First-principles data

| Crystal | Space group | Case | Theory | Result | experiment |
|---|---|---|---|---|---|
| K4BaI5 | P4/nmm, tetragonal | - | r2SCAN | mass density 3.44 g/cm3; formation energy with respect to competing phases 9 meV/atom; crystal binding energy relative to isolated atoms 2.84 eV per atom | - |
| CrPS3 | P31m, trigonal | - | r2SCAN | mass density 2.99 g/cm3; formation energy with respect to competing phases 74 meV/atom; crystal binding energy relative to isolated atoms 3.73 eV per atom | - |
| NaNb2Se4 | Pnnm, orthorhombic | - | r²SCAN+rVV10 | mass density 5.50 g/cm3; crystal binding energy relative to isolated atoms 4.79 eV per atom; density of states at the Fermi energy 0.50 per eV per atom | - |
| Ba3Bi2Te2S4 | R-3m, rhombohedral | - | r²SCAN+rVV10 | mass density 5.67 g/cm3; formation energy with respect to competing phases 30 meV/atom; crystal binding energy relative to isolated atoms 4.11 eV per atom | - |
| scandium oxychloride | Pmmn, orthorhombic | - | r²SCAN+rVV10 | mass density 2.90 g/cm3; formation energy with respect to competing phases 18 meV/atom; crystal binding energy relative to isolated atoms 6.12 eV per atom | - |
| Cs2Ag2BrCl5 | I4mm, tetragonal | nonmagnetic calculation | HSEsol | mass density 4.50 g/cm3 | - |
| LiMnAs | C2 | - | r2SCAN | mass density 4.15 g/cm3; formation energy with respect to competing phases 389 meV/atom; crystal binding energy relative to isolated atoms 2.88 eV per atom; density of states at the Fermi energy 0.28 per eV per atom | LiMnAs (LiMnP type, P4/nmm): density 4.02 g/cm³ (measured density) |
| Gd3HgN | Pm-3m | - | r2SCAN | mass density 9.98 g/cm3; crystal binding energy relative to isolated atoms 4.42 eV per atom; density of states at the Fermi energy 0.47 per eV per atom | - |
| Rb2MnS2 | Ibam, orthorhombic | - | PBE | mass density 3.25 g/cm3; formation energy with respect to competing phases -36 meV/atom; crystal binding energy relative to isolated atoms 3.33 eV per atom | - |
| AlB2-type TaB2 | P6/mmm | - | r2SCAN | mass density 12.30 g/cm3; crystal binding energy relative to isolated atoms 7.46 eV per atom; density of states at the Fermi energy 0.315 per eV per atom | density 12.38 g/cm³, cohesive energy 502.9 kcal/mol (derived from formation enthalpy at 298 K) |
| Ca2ScIrO6 | C2/m, monoclinic | - | r2SCAN | mass density 5.73 g/cm3; formation energy with respect to competing phases 21 meV/atom; crystal binding energy relative to isolated atoms 5.85 eV per atom; density of states at the Fermi energy 0.28 per eV per atom | - |
| CaNiTeO6 | P312, trigonal | - | r²SCAN+U | mass density 4.89 g/cm3; formation energy with respect to competing phases 8 meV/atom | - |
| BaSi6 | Cmcm | - | r2SCAN | mass density 3.62 g/cm3; formation energy with respect to competing phases 104 meV/atom; crystal binding energy relative to isolated atoms 4.38 eV per atom; density of states at the Fermi energy 0.34 per eV per atom | - |
| LaFe2P2 | I4/mmm, tetragonal | - | r2SCAN | mass density 6.14 g/cm3; formation energy with respect to competing phases 7 meV/atom; crystal binding energy relative to isolated atoms 4.92 eV per atom; density of states at the Fermi energy 0.43 per eV per atom | - |
| LiCuO2 | R-3m, rhombohedral | - | PBEsol | mass density 4.96 g/cm3 | - |
| NiBe2 | I4/mmm, tetragonal | - | PBE | mass density 4.92 g/cm3; crystal binding energy relative to isolated atoms 4.39 eV per atom; density of states at the Fermi energy 0.45 per eV per atom | - |
| K3As2F9 | R32, rhombohedral | - | r²SCAN+rVV10 | mass density 2.79 g/cm3; crystal binding energy relative to isolated atoms 3.71 eV per atom | - |
| Si3ON3H | P21 | - | r2SCAN | mass density 2.53 g/cm3; formation energy with respect to competing phases 12 meV/atom; crystal binding energy relative to isolated atoms 5.61 eV per atom | - |
| LaRh2B2C | I4/mmm, tetragonal | - | r2SCAN | mass density 8.07 g/cm3; formation energy with respect to competing phases -19 meV/atom; crystal binding energy relative to isolated atoms 6.45 eV per atom; density of states at the Fermi energy 0.33 per eV per atom | - |
| Y3Mn5O12 | Pm, monoclinic | - | r2SCAN | mass density 5.64 g/cm3; formation energy with respect to competing phases 31 meV/atom; crystal binding energy relative to isolated atoms 5.91 eV per atom; density of states at the Fermi energy 0.11 per eV per atom | - |
| Ni3Pt5Zn2 | Cmmm, orthorhombic | - | r2SCAN | mass density 15.75 g/cm3; formation energy with respect to competing phases 16 meV/atom; crystal binding energy relative to isolated atoms 4.85 eV per atom; density of states at the Fermi energy 0.68 per eV per atom | - |
| NaBaVO4 | P1 | - | r²SCAN+U | mass density 4.21 g/cm3 | - |
| Tl2Sr3Pb2F12 | C2/m, monoclinic | - | r2SCAN | mass density 6.16 g/cm3; crystal binding energy relative to isolated atoms 4.55 eV per atom | - |
| manganese chloride | Pbcn, orthorhombic | - | r²SCAN+U | mass density 3.13 g/cm3; formation energy with respect to competing phases 17 meV/atom | MnCl2 (scacchite, R-3m): density 3.04 g/cm³ (X-ray density from cell) |
| Zr2Nb2Fe3 | P6/mmm, hexagonal | - | r2SCAN | mass density 7.79 g/cm3; formation energy with respect to competing phases 87 meV/atom; crystal binding energy relative to isolated atoms 5.50 eV per atom; density of states at the Fermi energy 0.77 per eV per atom | - |
| LuIr3B2 | P6/mmm, hexagonal | - | r2SCAN | mass density 16.25 g/cm3; crystal binding energy relative to isolated atoms 7.08 eV per atom; density of states at the Fermi energy 0.30 per eV per atom | - |
| GaSeBr | Pnma, orthorhombic | - | r²SCAN+rVV10 | mass density 4.64 g/cm3; formation energy with respect to competing phases -39 meV/atom; crystal binding energy relative to isolated atoms 3.24 eV per atom | GaSeBr (phase not stated): density 3.96 g/cm³ |
| cesium lead bromide | Cmcm, orthorhombic | - | r2SCAN | mass density 4.96 g/cm3; formation energy with respect to competing phases 8 meV/atom; crystal binding energy relative to isolated atoms 2.99 eV per atom | CsPbBr3 (orthorhombic, Pnma): density 4.86 g/cm³ |
| GdCmO3 | P3m1 | - | r2SCAN | mass density 10.28 g/cm3; formation energy with respect to competing phases 22 meV/atom; crystal binding energy relative to isolated atoms 6.85 eV per atom | - |
| Cs2TlSbCl6 | R-3, rhombohedral | - | r²SCAN+rVV10 | mass density 3.88 g/cm3; formation energy with respect to competing phases 25 meV/atom; crystal binding energy relative to isolated atoms 3.11 eV per atom | - |
| Mo2CH | P63/mmc, hexagonal | - | r2SCAN | mass density 8.89 g/cm3; formation energy with respect to competing phases 77 meV/atom; crystal binding energy relative to isolated atoms 5.38 eV per atom; density of states at the Fermi energy 0.62 per eV per atom | - |
| nickel carbodiimide | P63/mmc, hexagonal | - | PBE | mass density 4.16 g/cm3; formation energy with respect to competing phases 286 meV/atom; crystal binding energy relative to isolated atoms 5.51 eV per atom | - |